Within r²SCAN+rVV10, Tl5ScSe4 (space group C2/m) is found to have a formation energy per atom of -0.8 eV atom⁻¹.
Y2FeCoSi2 (space group P-4m2) was studied in r2SCAN, where its mean Fe spin moment together with the spin it induces in its surroundings equals 0.97 μB and its mean Co spin moment together with the spin it induces in its surroundings equals 0.66 μB.
ScNi4Cu (space group F-43m) was studied in r2SCAN, where its magnetic moment at the Sc site equals -0.05 μB and its magnetic moment at the Ni site equals 0.26 μB.
KPrSiSe4 (space group P2_1) (temperature: 300 K) was studied in r²SCAN+rVV10, where its lattice thermal conductivity equals 0.70 W/mK, its κ_lat without phonon-isotope scattering equals 0.71 W/mK, its lattice thermal conductivity of a polycrystal with 100 nm grains equals 0.59 W/mK, its thermal diffusivity due to phonons equals 0.51 mm²/s, its C_V equals 1.36 MJ/(m³ K) and its heat-capacity-weighted anharmonic phonon linewidth as a percentage of frequency equals 2.9.
Within r2SCAN, NiPt3 (space group Pmmm) is found to have an elastic tensor component C11 of 398 GPa, an elastic tensor component C12 of 179 GPa, an elastic tensor component C13 of 187 GPa, an elastic tensor component C22 of 300 GPa, an elastic tensor component C23 of 253 GPa and an elastic tensor component C33 of 316 GPa.
Within r2SCAN, Y2Zn5Ga3 (space group P-4m2) is found to have a worst-axis ρ_0λ of 16.2 ×10⁻¹⁶ Ω m².
A 2D sheet of PtSe2 (space group R-3m) (3L) was studied in rev-vdW-DF2, where its cleavage energy E_cl equals 0.3 J m-2.
Within r2SCAN, VPt2Al4 (space group R-3m) is found to have an absorptive part ε_2 of the interband dielectric function averaged from 800 to 2500 nm of 22.
Within r²SCAN+rVV10, Y3ZnC3 (space group Pmma) is found to have a Zn-site V_zz of -11.0 ×10²¹ V/m², an EFG asymmetry parameter η at the Zn site of 0.06, a size of the Zn NMR quadrupolar coupling C_Q of 32.4 MHz and a max. NQR freq. (Zn) of 9.70 MHz.
Within r²SCAN + spin-orbit coupling, valence-band holes in Bi2Te2Se (space group P2_1/m) (remark: The undoped crystal's own electrons and holes change the coefficient by 10 μV/K or more up to 10¹⁹ per cm³ at 300 K, up to 10²⁰ at 600 K and up to 10²¹ at 900 K, and the second set's often at heavier doping and lower temperature too. Those values, of which some even have their sign reversed, hang on the gap, and on giving electrons and holes the same relaxation time. r2SCAN usually makes a gap too narrow. HSE06 gives these bands a gap of 0.17 eV) is found to have a Seebeck coefficient α for a doping density of 1e+18/cm³ at 600 K of -133 uV/K, a Seebeck coefficient α for a doping density of 1e+19/cm³ at 600 K of -112 uV/K, a Seebeck coefficient α for a doping density of 1e+20/cm³ at 600 K of 98 uV/K and a Seebeck coefficient α for a doping density of 1e+21/cm³ at 600 K of 93 uV/K.
Within r²SCAN with HSE06 band edges, Mg2HgCdS4 (space group I-42m) is found to have a p-type limit of E_F − E_V of 0.34 eV and an n-type doping limit below the CBM of -0.10 eV.
Within r²SCAN+rVV10 shifted to the HSE06 gap, Ra3Sc2S6 (space group I4/mmm) is found to have a static index of refraction (electronic only) of 2.28, an electronic dielectric constant of 5.18, a refractive index at 589 nm of 2.42, a Δn(λ → ∞) of 0.056, a Δn(589 nm) of 0.101 and a lowest photon energy with direct absorption coefficient α_dir ≥ 1 μm⁻¹ of 2.91 eV.
Within HSE06 + spin-orbit coupling, valence-band holes in RbPO3 (space group P2_1/c) (remark: The holes are so heavy that they may hop rather than move in bands, which the calculation assumes) is found to have a largest ratio of power factor to scattering time at 600 K of 5.2 ×10¹⁰ W/(m K² s) and a largest ratio of power factor to scattering time at 900 K of 4.7 ×10¹⁰ W/(m K² s).
Within r²SCAN+rVV10, amorphous In19Sn17.5O63.5 (remark: a learned potential made the glass) is found to have a harmonic heat capacity at 100 K of 0.160 kJ/(kg K), a harmonic heat capacity at 150 K of 0.234 kJ/(kg K), a harmonic heat capacity at 200 K of 0.292 kJ/(kg K), a harmonic heat capacity at 250 K of 0.335 kJ/(kg K), a harmonic heat capacity at 300 K of 0.366 kJ/(kg K) and a harmonic heat capacity at 400 K of 0.404 kJ/(kg K).
Within r2SCAN, Sc5MgAl6 (space group Immm) is found to have a spectral extent of optical hyperbolicity of 0.00 eV and an absorptive part ε_2 of the interband dielectric function averaged from 800 to 2500 nm of 29.
Within r2SCAN, AlTaO4 (space group C2/m) is found to have a formation energy per atom of -3.2 eV atom⁻¹.